Computed values

With G0W0@r2SCAN+U with spin-orbit coupling, we obtain for spinel cobalt ferrite (Fd-3m, #227) (start: r²SCAN+U) a G0W0 band gap with spin-orbit coupling (r2SCAN+U starting point) of 1.77 eV and a spin splitting of the conduction band edge (G0W0 on r2SCAN+U with SOC) of 2.13 eV.